Ba$_4$Br$_2$PdSe (space group P2/m)
functional: r²SCAN+rVV10
hull distance: 44 meV per atom
cohesion energy: 4.05 eV atom⁻¹
DOS at E$_F$: 0.53 per eV per atom
bare Sommerfeld coefficient: 10.00 mJ/(mol K²)
density ρ: 5.08 g/cm3

AgPd$_5$Se$_8$ (space group F$\bar{4}$3m)
functional: r²SCAN
hull distance: 39 meV per atom
cohesion energy: 3.41 eV atom⁻¹
DOS at E$_F$: 0.45 per eV per atom
bare Sommerfeld coefficient: 14.8 mJ/(mol K²)
density ρ: 7.00 g/cm3

Ni$_{15}$RhZn$_4$ (space group P4/mmm)
functional: r²SCAN
hull distance: 37 meV per atom
cohesion energy: 4.14 eV atom⁻¹
DOS at E$_F$: 0.69 per eV per atom
bare Sommerfeld coefficient: 32.6 mJ/(mol K²)
density ρ: 9.31 g/cm3

Al$_{16}$Ce$_2$Pt$_9$ (space group Immm)
functional: r²SCAN
hull distance: 3 meV per atom
cohesion energy: 5.38 eV atom⁻¹
DOS at E$_F$: 0.35 per eV per atom
bare Sommerfeld coefficient: 22.7 mJ/(mol K²)
density ρ: 9.05 g/cm3
ΔH$_f$ (incl. SOC): -1.052 eV atom⁻¹

Al$_2$CuPd$_4$Y (space group R$\bar{3}$m)
functional: r²SCAN
hull distance: 97 meV per atom
cohesion energy: 4.69 eV atom⁻¹
DOS at E$_F$: 0.49 per eV per atom
bare Sommerfeld coefficient: 9.28 mJ/(mol K²)
density ρ: 8.07 g/cm3

Hf3Ni4Ge4 (space group Immm)
functional: r²SCAN
hull distance: 17 meV per atom
cohesion energy: 5.52 eV atom⁻¹
DOS at E$_F$: 0.30 per eV per atom
bare Sommerfeld coefficient: 7.9 mJ/(mol K²)
density ρ: 10.91 g/cm3
ΔH$_f$ (incl. SOC): -0.686 eV atom⁻¹

Ga$_5$Rh$_2$Sc$_5$ (space group Immm)
functional: r²SCAN
hull distance: 35 meV per atom
cohesion energy: 4.57 eV atom⁻¹
DOS at E$_F$: 0.72 per eV per atom
bare Sommerfeld coefficient: 20.3 mJ/(mol K²)
density ρ: 6.00 g/cm3

NiPt2 (space group I41/amd)
functional: r²SCAN
hull distance: 45 meV per atom
cohesion energy: 5.42 eV atom⁻¹
DOS at E$_F$: 1.20 per eV per atom
bare Sommerfeld coefficient: 8.46 mJ/(mol K²)
density ρ: 17.81 g/cm3
ΔH$_f$ (incl. SOC): -0.072 eV atom⁻¹

CrMo$_4$Nb$_3$ (space group P4/mmm)
functional: r²SCAN
hull distance: 103 meV per atom
cohesion energy: 5.67 eV atom⁻¹
DOS at E$_F$: 0.51 per eV per atom
bare Sommerfeld coefficient: 9.68 mJ/(mol K²)
density ρ: 9.31 g/cm3

TaTiW$_3$ (space group Cm)
functional: r²SCAN
hull distance: 36 meV per atom
cohesion energy: 7.37 eV atom⁻¹
DOS at E$_F$: 0.76 per eV per atom
bare Sommerfeld coefficient: 8.95 mJ/(mol K²)
density ρ: 15.91 g/cm3
ΔH$_f$ (incl. SOC): -0.049 eV atom⁻¹

Pt$_6$RhW$_2$ (space group C2/m)
functional: r²SCAN
hull distance: 90 meV per atom
cohesion energy: 6.36 eV atom⁻¹
DOS at E$_F$: 0.77 per eV per atom
bare Sommerfeld coefficient: 16.38 mJ/(mol K²)
density ρ: 20.05 g/cm3
ΔH$_f$ (incl. SOC): -0.184 eV atom⁻¹

GaInSr$_3$ (space group Cmcm)
functional: r²SCAN
hull distance: 76 meV per atom
DOS at E$_F$: 0.36 per eV per atom
bare Sommerfeld coefficient: 4.20 mJ/(mol K²)
density ρ: 4.08 g/cm3

Al$_2$CrCuIr$_2$Zr$_2$ (space group P$\bar{4}$m2)
functional: r²SCAN
hull distance: 72 meV per atom
cohesion energy: 5.72 eV atom⁻¹
DOS at E$_F$: 0.22 per eV per atom
bare Sommerfeld coefficient: 4.24 mJ/(mol K²)
density ρ: 9.71 g/cm3
ΔH$_f$ (incl. SOC): -0.690 eV atom⁻¹

Fr2SbBr6 (space group Fm-3m)
functional: r²SCAN+rVV10
hull distance: 0.0 meV per atom
DOS at E$_F$: 0.41 per eV per atom
bare Sommerfeld coefficient: 8.64 mJ/(mol K²)
density ρ: 5.40 g/cm3
ΔH$_f$ (incl. SOC): -1.295 eV atom⁻¹

B$_3$PdPt$_5$ (space group C2/m)
functional: r²SCAN
hull distance: 54 meV per atom
cohesion energy: 5.92 eV atom⁻¹
DOS at E$_F$: 0.30 per eV per atom
bare Sommerfeld coefficient: 6.30 mJ/(mol K²)
density ρ: 15.44 g/cm3
ΔH$_f$ (incl. SOC): -0.204 eV atom⁻¹

AuIn2Ga2 (space group P4/mbm)
functional: r²SCAN
hull distance: 153 meV per atom
cohesion energy: 2.81 eV atom⁻¹
DOS at E$_F$: 0.38 per eV per atom
bare Sommerfeld coefficient: 4.50 mJ/(mol K²)
density ρ: 8.82 g/cm3
ΔH$_f$ (incl. SOC): -0.038 eV atom⁻¹

FeRh3 (space group P63/mmc)
functional: r²SCAN
hull distance: 20 meV per atom
DOS at E$_F$: 0.70 per eV per atom
bare Sommerfeld coefficient: 6.60 mJ/(mol K²)
density ρ: 11.25 g/cm3

TaRu3Ge2 (space group P4/mmm)
functional: r²SCAN
hull distance: 111 meV per atom
cohesion energy: 6.05 eV atom⁻¹
DOS at E$_F$: 0.49 per eV per atom
bare Sommerfeld coefficient: 6.90 mJ/(mol K²)
density ρ: 12.19 g/cm3
ΔH$_f$ (incl. SOC): -0.280 eV atom⁻¹

Ag6Au3Sn (space group P21/m)
functional: r²SCAN
hull distance: 50 meV per atom
cohesion energy: 3.10 eV atom⁻¹
DOS at E$_F$: 0.28 per eV per atom
bare Sommerfeld coefficient: 6.6 mJ/(mol K²)
density ρ: 12.51 g/cm3
ΔH$_f$ (incl. SOC): -0.020 eV atom⁻¹

ZrWSi (space group Pnma)
functional: r²SCAN
hull distance: 0.0 meV per atom
cohesion energy: 6.79 eV atom⁻¹
DOS at E$_F$: 0.36 per eV per atom
bare Sommerfeld coefficient: 2.58 mJ/(mol K²)
density ρ: 9.97 g/cm3
ΔH$_f$ (incl. SOC): -0.673 eV atom⁻¹

FeMo$_2$W (space group Cmm2)
functional: r²SCAN
hull distance: 100 meV per atom
cohesion energy: 5.88 eV atom⁻¹
DOS at E$_F$: 0.53 per eV per atom
bare Sommerfeld coefficient: 5.00 mJ/(mol K²)
density ρ: 12.09 g/cm3
ΔH$_f$ (incl. SOC): 0.101 eV atom⁻¹

MnPd$_3$Zn$_{12}$ (space group P4/mmm)
functional: r²SCAN
hull distance: 20 meV per atom
cohesion energy: 2.36 eV atom⁻¹
DOS at E$_F$: 0.31 per eV per atom
bare Sommerfeld coefficient: 11.5 mJ/(mol K²)
density ρ: 8.67 g/cm3

MnAlB (space group C2/m)
functional: r²SCAN
hull distance: 143 meV per atom
cohesion energy: 4.53 eV atom⁻¹
DOS at E$_F$: 0.05 per eV per atom
bare Sommerfeld coefficient: 0.33 mJ/(mol K²)
density ρ: 4.93 g/cm3

CuHfPd$_2$ (space group I4/mmm)
functional: r²SCAN
hull distance: 21 meV per atom
cohesion energy: 5.26 eV atom⁻¹
DOS at E$_F$: 0.37 per eV per atom
bare Sommerfeld coefficient: 3.48 mJ/(mol K²)
density ρ: 12.38 g/cm3
ΔH$_f$ (incl. SOC): -0.643 eV atom⁻¹